DFT results

r²SCAN+rVV10 run on CdTe (100)/InSb (100) heterointerface, fit 2 (remark: this method missed its lab check) finished: conduction offset (film less substrate) = 0.66 eV
r²SCAN+rVV10 with HSE06 band edges run on Pnma SnS(100) on P-4m2 Ga2AsP(100) [zincblende (110)] finished: conduction offset (film less substrate) = -0.63 eV